[r²SCAN] YIr2 on α-Ga2O3(0001): interface energy = -1.48 J/m²
[SCAN] hexagonal zirconium disulfide [P63mc]: hole mass (harmonic mean over directions) = 0.843 m_e